Computed values

- C6H7N3O (space group C2/c): HSE06 hybrid DFT computed least direct gap 4.11 eV, computed band gap with spin-orbit coupling 4.11 eV
- orthorhombic Bi1 In1 O3 (space group Pcca): HSE06 hybrid DFT computed least direct gap 2.55 eV, computed band gap with spin-orbit coupling 2.42 eV, computed least direct gap with spin-orbit coupling 2.42 eV
- hexagonal Li1 S2 V1 (space group P6_3/mmc): HSE06 hybrid DFT computed least direct gap 1.70 eV
- Cs2Cu(SO4)2·6H2O (space group P21/c): HSE06 hybrid DFT computed least direct gap 4.58 eV
- CsBi3Se5 (space group Pnma), on the r2SCAN+rVV10 structure: G0W0@r2SCAN computed least direct gap 1.79 eV
- Li6Zr6HCl18 (space group P1): HSE06 hybrid DFT computed least direct gap 1.06 eV
- tetragonal Ce1 Cl2 Rb2 S2 (space group I4/mmm): HSE06 hybrid DFT computed least direct gap 1.45 eV, computed band gap with spin-orbit coupling 1.28 eV, computed least direct gap with spin-orbit coupling 1.28 eV
- cubic Ag1 F6 K2 Li1 (space group Fm-3m): r2SCAN meta-GGA computed least direct gap 1.23 eV
- tetragonal Al2 Sr1 Te4 (space group I4/m): HSE06 hybrid DFT computed least direct gap 2.80 eV, computed band gap with spin-orbit coupling 2.07 eV, computed least direct gap with spin-orbit coupling 2.77 eV
- trigonal Cl6 Er1 Hg1 Rb1 (space group P312): HSE06 hybrid DFT (remark: 4f levels left out) computed least direct gap 4.17 eV, computed band gap with spin-orbit coupling 4.10 eV
- rhombohedral Li7 Nb1 O6 (space group R3): HSE06 hybrid DFT computed least direct gap 5.61 eV, computed band gap with spin-orbit coupling 5.35 eV
- BaCa2F6 (space group C2/m): HSE06 hybrid DFT computed least direct gap 8.33 eV, computed band gap with spin-orbit coupling 8.31 eV
- tetragonal Ca3 O12 Se4 Zn1 (space group I4_1/a): HSE06 hybrid DFT computed least direct gap 5.80 eV, computed band gap with spin-orbit coupling 5.79 eV
- triclinic As1 Cd1 Ni2 O6 (space group P1): HSE06 hybrid DFT computed least direct gap 2.09 eV
- Na3Tl3MnCl8 (space group R-3m): HSE06 hybrid DFT computed least direct gap 4.00 eV, computed band gap with spin-orbit coupling 3.63 eV
- NaTiIO6 (space group P-31c): r2SCAN meta-GGA computed least direct gap 2.81 eV, computed band gap with spin-orbit coupling 2.65 eV